Calculated properties

cubic In2O3(100) on top of orthorhombic GeAsSe(001) / r²SCAN+rVV10 / shortest nearest-neighbor distance across the interface: 1.80 Å
ScPt2Si in Cmcm / r²SCAN / phonon contribution to the Helmholtz free energy (T = 50 K): 34 meV atom⁻¹ / phonon contribution to the Helmholtz free energy (T = 100 K): 30 meV atom⁻¹ / phonon contribution to the Helmholtz free energy (T = 200 K): 11 meV atom⁻¹ / phonon contribution to the Helmholtz free energy (T = 298 K): -18 meV atom⁻¹ / phonon contribution to the Helmholtz free energy (T = 600 K): -149 meV atom⁻¹ / phonon contribution to the Helmholtz free energy (T = 1000 K): -383 meV atom⁻¹
CuZnSnO4 in Imma, evaluated at temperature T = 300 K / r²SCAN / lattice thermal conductivity κ_L in the a direction: 19 W/m-K / κ_L along b: 22 W/m-K / κ_ph ∥ c: 15 W/m-K
tetragonal SmSF(001) on top of tetragonal BaTiO3(100) / r²SCAN+rVV10 / work of separation per unit area: 1.05 J/m^2 / shortest nearest-neighbor distance across the interface: 2.55 Å / interface dipole: -0.317 eV